half-Heusler MnNiSb (F-43m, No. 216) by B3LYP => unit-cell volume (Z = 4) 217.0 Å³, volume per atom 18.08 Å³
NbMoRuNi (P-1, No. 2) by DFT-r2SCAN => volume of the unit cell (4 atoms) 57.00 Å³